Simulation summary

Compound & Symmetry & Theory & ρ [g/cm³] & Energy relative to competing phases [meV/atom] & Cohesive energy (E$_{coh}$) [eV per atom] \\
\hline
rhombohedral LiMoTe$_2$Cl & R3m & r2SCAN+rVV10 & 5.56 & 81 & 3.72 \\